DFT results

| Crystal | Functional | Remark | Result |
|---|---|---|---|
| Fm-3m GeTe(110)/R-3m LaSb5O12(10-14) junction | r2SCAN+rVV10 with HSE06 band edges | - | valence offset (film less substrate) 3.56 eV; conduction offset (film less substrate) -0.86 eV |
| R-3m BaTiF6(11-20)/R-3m Bi2Se3(0001) junction | r2SCAN+rVV10 with HSE06 band edges | - | valence offset (film less substrate) -4.68 eV |
| Pnnm PtO2(110) on Pmn21 Cu2MgSiS4(110) | r2SCAN+rVV10 with HSE06 band edges | - | valence offset (film less substrate) -0.35 eV; conduction offset (film less substrate) -1.35 eV |
| Pnnm RuP2(010) on F-43m CuCl(110) | r2SCAN+rVV10 with HSE06 band edges | - | valence offset (film less substrate) -0.11 eV; conduction offset (film less substrate) -1.43 eV |
| F-43m BeS(100)/Pnma BiF3(010) junction | r2SCAN+rVV10 with HSE06 band edges | - | valence offset (film less substrate) 2.69 eV |
| Aea2 Si2CN4(100)/F-43m SiC(110) junction | r2SCAN+rVV10 with HSE06 band edges | - | valence offset (film less substrate) -0.69 eV; conduction offset (film less substrate) 2.85 eV |
| Pnma Ca3SiO(110)/P-3m1 CaZn2P2(0001) junction | r2SCAN+rVV10 with HSE06 band edges | - | valence offset (film less substrate) 0.99 eV; conduction offset (film less substrate) 0.05 eV |
| I-42d CuAlTe2(110)/P63/mmc MoSe2(0001) junction | r2SCAN+rVV10 with HSE06 band edges | - | valence offset (film less substrate) -0.02 eV; conduction offset (film less substrate) 0.69 eV |
| Pnma CaSnO3(010)/I4/mmm K2HgO2(001) junction | r2SCAN+rVV10 with HSE06 band edges | - | valence offset (film less substrate) 0.724 eV; conduction offset (film less substrate) 1.64 eV |
| P-421m AgYTe2(100)/I4/m Ba2CaWO6(112) junction | r2SCAN+rVV10 with HSE06 band edges | - | valence offset (film less substrate) 3.41 eV; conduction offset (film less substrate) 0.606 eV |
| F-43m BeTe(110) on I-42d AgInS2(110) | r2SCAN+rVV10 with dielectric-dependent hybrid r2SCAN band edges | not checked against measurements | valence offset (film less substrate) 0.83 eV; conduction offset (film less substrate) 1.80 eV |
| Fm-3m PbF2(111) on P63/mmc InSe(0001) | r2SCAN+rVV10 with HSE06 band edges | - | valence offset (film less substrate) -2.05 eV; conduction offset (film less substrate) 2.26 eV |
| P4/nmm PrOBr(001)/Imma Zn2SnO4(010) [spinel (110)] junction | r2SCAN+rVV10 with HSE06 band edges | 4f levels left out | valence offset (film less substrate) -1.49 eV; conduction offset (film less substrate) 1.07 eV |
| P-3m1 Ge2Sb2Te5(0001) on Fd-3m C(111) | r2SCAN+rVV10 with HSE06 band edges | - | valence offset (film less substrate) 1.33 eV; conduction offset (film less substrate) -3.64 eV |
| R-3m YOF(0001)/Pnma GeS(100) junction | r2SCAN+rVV10 with HSE06 band edges | - | valence offset (film less substrate) -2.44 eV; conduction offset (film less substrate) 2.53 eV |
| Cmc21 Si2N2O(010)/P41212 SiO2(101) junction | r2SCAN+rVV10 with HSE06 band edges | - | valence offset (film less substrate) 1.66 eV; conduction offset (film less substrate) 0.76 eV |